[HSE06] magnesium aluminum selenide (MgAl2Se4) [Pc, no. 7]: calculated band gap = 3.8 eV
[PBEsol] hafnium tin sulfide (HfSnS4), sheet: ionization potential = 6.7 eV
[HSE06] K3V3O8 [P-3m1]: electronic permittivity = 3.58, refractive index = 1.89, birefringence = 0.075, reflectance below the gap = 0.095, electronic polarisability = 22.4 Å³ per formula unit
[PBEsol] zirconium nickel phosphide (ZrNi6P4) [P-6m2, no. 187]: lowest optical phonon at the zone centre (negative if imaginary) = 85.48 cm⁻¹, resistivity from phonons at 300 K (in the basal plane) = 76.73 μΩ cm, resistivity from phonons at 300 K (along c) = 40.92 μΩ cm, electron-phonon coupling constant λ = 0.445, electrons' mean free path at 300 K = 3.146 nm
[BLYP] cubic perovskite sodium tantalate (remark: doubtful): hole mass (harmonic mean over directions) = 1.621 m_e
[r²SCAN+SOC] Mg2FeGa3 intermetallic [Cmcm, no. 63]: magnetic anisotropy constant = 0.18 MJ/m³, magnetic anisotropy energy = 0.11 meV per magnetic atom, magnetic anisotropy field = 1.8 T, magnetic hardness parameter = 1.91, bound on the energy product = 13 kJ/m³, spin magnetisation = 0.25 T
[r2SCAN] Fe2PtGa intermetallic [P4/mmm, no. 123]: states at Fermi level with spin-orbit coupling = 0.57 per eV per atom
[r2SCAN] calcium gallium germanide (CaGaGe) [P6_3/mmc, no. 194]: mean Bader basin volume (Ca) = 14.4 Å³, mean Bader basin volume (Ga) = 21.9 Å³, mean Bader basin volume (Ge) = 30.1 Å³
[BLYP] cesium thallium indium bromide (CsTlIn2Br4) [P2/m, no. 10] (remark: doubtful): mean electron mass = 0.46 electron masses
[r²SCAN+D3(BJ)] rubidium gold oxide (RbAuO2) [Cmcm, no. 63]: energy of formation = -0.9 eV per atom
[r2SCAN] Li2BaMgP2O8 [P-3, no. 147], 300 K: lattice thermal conductivity (a) = 3.5 W/(m K), lattice thermal conductivity (b) = 3.5 W/(m K), lattice thermal conductivity (c) = 2.3 W/(m K)
[PET-OMAD-S (machine-learned potential)] MgGeN2 [P3m1]: bulk modulus = 136 GPa
[r²SCAN+rVV10] ReYNSeF2 [Immm, no. 71]: density = 8.00 g/cm³, energy above competing phases = 308 meV/atom, cohesive energy = 5.70 eV/atom, states at Fermi level = 0.27 per eV per atom
[HSE06+SOC] yttrium silver telluride (YAg3Te3) [R-3, no. 148], holes: Seebeck coefficient at 600 K (doping 1e+18 per cm³) = 469 μV/K, Seebeck coefficient at 600 K (doping 1e+19 per cm³) = 283 μV/K, Seebeck coefficient at 600 K (doping 1e+20 per cm³) = 159 μV/K, Seebeck coefficient at 600 K (doping 1e+21 per cm³) = 58 μV/K
[HSE06] lithium copper manganese chloride (LiCuMnCl6) [P4_2nm, no. 102]: calculated band gap = 2.1 eV
[r2SCAN] HfPdPtIn [F-43m]: mean Bader charge (Hf) = 1.84 e, mean Bader charge (Pd) = -0.84 e, mean Bader charge (Pt) = -1.52 e, mean Bader charge (In) = 0.53 e
[r²SCAN+rVV10] bismuth tin sulfide (BiSn3S6) [P2_1/m, no. 11]: shear modulus = 16.3 GPa, Young's modulus = 42.2 GPa, Poisson ratio = 0.30, density = 5.14 g/cm³, hydrostatic bulk modulus = 31.5 GPa, universal anisotropy index = 3.0
[r²SCAN+rVV10] La6P3OS2 [C2/m, no. 12]: permittivity at 633 nm (ε1) = 4.5, permittivity at 633 nm (ε2) = 1.0
[HSE06@PBE] magnesium cadmium zinc oxide (Mg3Cd2Zn3O8) [Cm, no. 8], at p = 3 GPa: calculated band gap = 2.1 eV
[r²SCAN+rVV10] GaCuGeP3 [P222_1, no. 17], without spin polarization: density = 4.36 g/cm³, cohesive energy = 3.86 eV/atom, states at Fermi level = 0.409 per eV per atom
[r²SCAN+rVV10] I4/mcm Ta5Si3(110) on R-3m RbErO2(10-14) (remark: this method failed a lab check: work of separation): work of separation = 1.52 J/m²
[r2SCAN] yttrium manganese boride (YMn3B2) [P6/mmm, no. 191]: mean Bader basin volume (Y) = 14.2 Å³, mean Bader basin volume (Mn) = 12.3 Å³, mean Bader basin volume (B) = 11.4 Å³
[r2SCAN] MgHfZrZn intermetallic [P4mm, no. 99]: site moments (Hf) = 0.04 μB, site moments (Zr) = 0.05 μB
[r2SCAN] Ni8Ga intermetallic [I4/mmm, no. 139]: reflectance (450 nm) = 61 %, reflectance (550 nm) = 66 %, reflectance (633 nm) = 66 %, reflectance (650 nm) = 66 %